r2SCAN with HSE06 band edges predicts that the point defect N_O in YRbO2 (R-3m, No. 166) has a zero-phonon energy for electron capture at a centre of charge 0 of 2.68 eV, a Franck–Condon shift for electron capture at charge 0 of 1.02 eV, an avg. phonon energy (e⁻ capture at q = 0) of 44 meV, a lower-bound Huang-Rhys factor for capture of an electron by the defect with charge 0 of 23.1, a classical electron capture barrier for charge state 0 of 0.67 eV and a luminescence peak if a centre of charge 0 captures an electron radiatively of 1.66 eV.